First-principles data

DFT-r2SCAN run on NiAs-type TiSe (P6_3/mmc, no. 194) finished: formation energy per atom = -1.25 eV atom⁻¹; vs observed: TiSe (phase not stated): formation enthalpy -222 kJ/mol (298.15 K, provisional value, uncertainty 42 kJ/mol, phase homogeneity range uncertain, calorimetry)
rVV10 run on PtNb2S4Se2 (C2/m) finished: formation energy per atom = -0.86 eV atom⁻¹
r2SCAN+D3(BJ) run on Ba3La4O9 (R32) finished: formation energy per atom = -3.33 eV atom⁻¹
DFT-r2SCAN run on Ba1 O7 Rb2 Ta2 (I4/mmm, no. 139) finished: formation energy per atom = -2.97 eV atom⁻¹